DFT results

- Fr2PuSe3 (C2/m, No. 12): r2SCAN+rVV10 other spins edge below the valence band top 0.30 eV, other spins edge above the conduction band bottom 1.49 eV
- DyFe3B2 (P6/mmm): HSE06 calculated band gap 0.0 eV
- Ag2TiF6 (P-31m): r2SCAN volume 14 Å³ per atom
- VW (Fd-3m), +0.75% biaxial strain in the (111) plane: PET-OMat-S (machine-learned potential) lowest optical phonon at the zone centre (negative if imaginary) 176.6 cm⁻¹